{"formula": "SrAl2S4", "sg": "Fddd", "case": "Vac_{Sr} center, site multiplicity 8, Wyckoff letter b, coordinates 0.12, 0.12, 0.62", "xc": "DFT-HSE06", "(0/-2) defect level above the top of the valence band [eV]": 1.25, "(0/-2) defect level below the bottom of the conduction band [eV]": 3.56}
{"formula": "1L-MoSSe/1L-WTe2", "xc": "r2SCAN+rVV10 with HSE06 band edges", "remark": "this method failed a lab check: barrier for holes", "valence band lineup (bottom layer measured from the top layer) [eV]": 0.852}
{"formula": "ordered AlSb0.5As0.5", "sg": "I-42d", "case": "at a temperature of 300 K", "xc": "r2SCAN+rVV10", "lattice thermal conductivity along the a axis [W/(m·K)]": 43, "lattice thermal conductivity along the b axis [W/(m·K)]": 43, "lattice thermal conductivity along the c axis [W/(m·K)]": 39}
{"formula": "KVMoO6", "sg": "Pnma", "xc": "DFT-r2SCAN", "formation energy from the elements [eV atom⁻¹]": -2.33}
{"formula": "Ta2CrIr", "sg": "P4/mmm", "case": "pressure: 8 GPa", "xc": "DFT-r2SCAN", "lowest zone-center optical phonon frequency (negative if imaginary) [cm-1]": 115.5}
{"formula": "Ca3Ni4Si2", "sg": "C2/m", "xc": "DFT-r2SCAN", "DOS at the Fermi level [per eV per atom]": 0.47}
{"formula": "Sr2Ag4In3", "sg": "Cmce", "xc": "DFT-r2SCAN", "calculated energy band gap [eV]": 0.00}
{"formula": "Cu3Co3Te2O16", "sg": "P1", "xc": "r2SCAN+U", "closest Co–O contact distance [Å]": 1.84, "closest Cu–O contact distance [Å]": 1.84, "closest Te–O contact distance [Å]": 1.90}
{"formula": "As2TeSe6", "sg": "C2/m", "xc": "r2SCAN+rVV10", "G [GPa]": 16.4, "Young's modulus [GPa]": 43.1, "Poisson's ratio": 0.31, "ρ [g/cm^3]": 5.71, "bulk modulus −V(∂P/∂V) [GPa]": 33.9, "universal anisotropy factor A_U": 2.4}
{"formula": "Ru2CoCu5", "sg": "P3m1", "xc": "DFT-r2SCAN", "formation energy from the elements [eV atom⁻¹]": 0.17}
{"formula": "LiBaScAs2", "sg": "I-4m2", "xc": "MACE-MPA-0 (machine-learned potential)", "formation energy from the elements [eV atom⁻¹]": -1.09}
{"formula": "ErMnO3", "sg": "P63cm", "xc": "r2SCAN+U shifted to the HSE06 gap", "remark": "4f levels left out", "calculated absorption onset energy minus bandgap [eV]": 0.01, "photon energy at which the direct absorption coefficient reaches 10 μm⁻¹ [eV]": 4.03, "direct absorption coefficient at 589 nm [per μm]": 0.00, "theoretical maximum power conversion efficiency of a 0.5 μm thick solar cell from direct absorption [%]": 9.7}
{"formula": "TlPbTeCl", "sg": "R3m", "xc": "DFT-r2SCAN", "formation energy from the elements [eV atom⁻¹]": -0.79}
{"formula": "Sr2BeZn3P4", "sg": "P-3m1", "case": "(02-21) surface", "xc": "DFT-r2SCAN", "surface ionization potential [eV]": 3.75}
{"formula": "Ca2Ir3ZnAl4", "sg": "P-4m2", "xc": "DFT-r2SCAN", "average Bader charge of Ca [e]": 1.42, "average Bader charge of Ir [e]": -3.14, "average Bader charge of Zn [e]": -0.50, "average Bader charge of Al [e]": 1.77}
{"formula": "ScSbSe3", "sg": "P2_1/m", "case": "Vac_{Sc} center, in the growth limit that most favours this defect", "xc": "r2SCAN+rVV10 with HSE06 band edges", "remark": "further charges may be stable", "energy of formation for net charge -3 with the electron chemical potential at the VBM [eV]": 0.94}
{"formula": "TiPd3In", "sg": "C2/m", "xc": "DFT-r2SCAN", "worst-axis ρ_0λ [×10⁻¹⁶ Ω m²]": 36.2}
{"formula": "CuAl5Se8", "sg": "C2", "xc": "DFT-r2SCAN", "C46 [GPa]": 0.3}
{"formula": "LiScSn2O6", "sg": "R3", "xc": "DFT-PBEsol", "lowest zone-center optical phonon frequency (negative if imaginary) [cm-1]": 167.1, "average electronic part of the relative permittivity": 4.456, "static refractive index n(0) averaged over directions": 2.111, "refractive index difference n_e − n_o": -0.042}
{"formula": "CuP2Se", "sg": "Pbca", "case": "As_{Se} center", "xc": "r2SCAN+rVV10 with HSE06 band edges", "unpaired-spin count for q = 0": 1, "unpaired-spin count for q = -1": 0.00}
{"formula": "film of ZnSe(110) (F-43m) on GaAs(110) (F-43m)", "xc": "r2SCAN+rVV10 with HSE06 band edges", "valence band lineup (film measured from the substrate) [eV]": -1.01, "conduction band lineup (film measured from the substrate) [eV]": 0.02, "measured": "the interface of GaAs with ZnSe: valence band offset = 0.96 eV (GaAs's edge is the higher, (110) face, crystalline ZnSe deposited on hot GaAs(110), photoemission), conduction band offset = 0.05 eV (ZnSe's edge is the higher, (100) face, crystalline ZnSe on GaAs(100), photoemission)"}
{"formula": "CaMg2As2(0001) (P-3m1) with an Y3Ge4(001) (Cmcm) overlayer", "xc": "r2SCAN+rVV10", "remark": "this method failed a lab check: work of separation", "W_sep [J/m^2]": 1.21}
{"formula": "C10H12Cu2N10O2", "sg": "P21/c", "xc": "r2SCAN+rVV10", "hydrostatic pressure coefficient of the energy gap [meV/GPa]": 3.0, "calculated volume deformation potential of the band gap a_V [eV]": -0.05, "calculated dE_g^dir/d ln V [eV]": 0.01, "log-log slope of magnetic moment versus volume": 0.00, "bulk modulus −V(∂P/∂V) [GPa]": 15.8}
{"formula": "KLuO2", "sg": "P6_3/mmc", "xc": "r2SCAN+D3(BJ)-ATM", "V/N [Å³ per atom]": 15.1}